[r2SCAN+rVV10] tetragonal Be8P2Se5 in P4_2/nmc, #137: unit cell volume (30 atoms) = 471.9 Å³
[r2SCAN+rVV10] Zr2(PO4)2(SO4) in Pc: unit cell volume = 982.6 Å³, number of atoms in the cell = 68
[PBE] monoclinic TiTa3C4 in C2/m, #12: conventional cell volume = 175.9 Å³, number of atoms in the cell = 16
[r2SCAN+rVV10] Na2NdYSe4 in P2/m: volume of the conventional unit cell = 208.2 Å³, number of formula units Z = 1
[r²SCAN] orthorhombic CrMnSe2Br in Pnma, #62: unit-cell volume (20 atoms) = 448.4 Å³
[r2SCAN+rVV10] rhombohedral Pt3Rb2O8 in R-3m, #166: unit-cell volume (hexagonal axes) = 617.8 Å³, number of formula units Z = 3
[r²SCAN] calcite-type InBO3: conventional cell volume (hexagonal axes, Z = 6) = 316.0 Å³, volume per atom = 10.53 Å³
[HSEsol] tetragonal CdMg4Te5 in I-4, #82: cell volume V = 664.6 Å³, number of formula units Z = 2, volume per atom = 33.23 Å³
[PET-OMat-S (machine-learned potential)] CdFeSeTe in R3m (remark: not the ground state): unit cell volume (hexagonal axes) = 347.8 Å³, number of atoms in the cell = 12
[r2SCAN+rVV10] Bi3AsTe6 in R3m: cell volume V (hexagonal axes, 30 atoms) = 996.9 Å³, volume per atom = 33.23 Å³
[PBEsol] Ge2Bi2Se2Te3 in Cm: conventional cell volume (18 atoms) = 526.8 Å³, volume per atom = 29.26 Å³
[PBEsol] monoclinic SnPbZnMgS4 in P2/m, #10: unit-cell volume (8 atoms) = 164.7 Å³